Task: estimate the r2SCAN result for monoclinic Al2Au8Ge in C2/m.
Answer: electric field gradient V_zz at Al 1.45 ×10²¹ V/m², electric field gradient asymmetry η at the aluminum nucleus 0.69, Al NQCC (absolute value) 5.13 MHz, highest-frequency Al NQR line 1.43 MHz, electric field gradient V_zz at Ge 7.38 ×10²¹ V/m² and electric field gradient asymmetry η at the germanium nucleus 0.21